DFT results

Formula & Space group & Method & Result \\
\hline
tetragonal CaPtSb$_{2}$ & P4/nmm & SevenNet-0 (machine-learned potential) & unit cell volume 199.4 Å³; number of atoms in the cell 8; volume per atom 24.92 Å³ \\
orthorhombic TiCoSi & Pnma & DFT-PBEsol & unit cell volume (Z = 4) 152.6 Å³ \\
orthorhombic perovskite magnesium titanate & - & DFT-PBEsol & unit cell volume 195.9 Å³; number of formula units Z 4; volume per atom 9.797 Å³ \\
bcc tungsten & - & DFT-PBE & unit cell volume 32.46 Å³; number of atoms in the cell 2 \\
Si5C4Ge & I-4 & DFT-PBE & unit cell volume 244.6 Å³; number of atoms in the cell 20 \\
orthorhombic BiRhSe$_{2}$S & Pnma & r2SCAN+rVV10 & unit cell volume 445.2 Å³; number of formula units Z 4 \\
rhombohedral BaSrICl$_{3}$ & R3m & DFT (r2SCAN) & unit cell volume (hexagonal axes) 638.6 Å³; number of formula units Z 3 \\
tetragonal Ca$_{2}$PtZn$_{3}$Ge$_{4}$ & P$\bar{4}$m2 & DFT (r2SCAN) & unit cell volume 189.3 Å³; number of atoms in the cell 10 \\
orthorhombic vanadium(IV) oxide sulfate & - & r2SCAN+U & unit cell volume 329.6 Å³; number of formula units Z 4; volume per atom 11.77 Å³ \\
HfPdAgIn & F-43m & DFT (r2SCAN) & unit cell volume (16 atoms) 290.9 Å³ \\
1:2 ordered perovskite barium calcium tantalate & - & BEEF-vdW & unit cell volume (Z = 1) 227.8 Å³; volume per atom 15.19 Å³ \\
cotunnite-type lead(II) bromide & Pnma & PET-OMAD-S (machine-learned potential) & unit cell volume 359.8 Å³; number of atoms in the cell 12 \\
rhombohedral Cd$_{2}$In$_{2}$O$_{5}$ & R3m & hybrid DFT (HSE06) & unit cell volume (hexagonal axes, 27 atoms) 398.0 Å³ \\
trigonal ordered Mg$_{0.5}$Cd$_{0.5}$Se & P3m1 & DFT-PBEsol & unit cell volume 108.8 Å³; number of atoms in the cell 4 \\
orthorhombic TlLuSn$_{2}$S$_{4}$ & Cmmm & r2SCAN+rVV10 & unit cell volume (16 atoms) 391.2 Å³; volume per atom 24.45 Å³ \\
rhombohedral Na$_{2}$LiWO$_{3}$F$_{3}$ & R3 & PET-OMAD-S (machine-learned potential) & unit cell volume (hexagonal axes) 376.8 Å³; number of formula units Z 3 \\